First-principles data

CaO2 (space group C2/c, No. 15), -1.5% biaxial strain in the (001) plane
functional: GW (G0W0@r²SCAN)
calculated minimum direct band gap: 6.262 eV